sodium thallium titanium chloride (NaTlTiCl$_6$) [P312]
functional: r2SCAN
r2SCAN E$_g$ w/o SOC: 1.65 eV

C$_{10}$H$_{11}$Cl$_4$GaN$_2$ [Cmc2$_1$]
functional: r2SCAN
r2SCAN E$_g$ w/o SOC: 3.85 eV

diindium pentatelluride [C2/m]
functional: r2SCAN
r2SCAN E$_g$ w/o SOC: 0.83 eV

BrKO$_2$S [Pmmn]
functional: r2SCAN
r2SCAN E$_g$ w/o SOC: 1.98 eV

C$_{11}$H$_{11}$CdN$_3$O$_8$ [P$\bar{1}$]
functional: r2SCAN
r2SCAN E$_g$ w/o SOC: 2.24 eV

C$_{17}$H$_{18}$N$_4$S [P$\bar{1}$]
functional: r2SCAN
r2SCAN E$_g$ w/o SOC: 2.51 eV

francium rubidium bromide (Fr$_4$RbBr$_5$) [Immm]
functional: r2SCAN
r2SCAN E$_g$ w/o SOC: 4.51 eV

Fr5CuO2Se [P4/mmm]
functional: r2SCAN
r2SCAN E$_g$ w/o SOC: 0.60 eV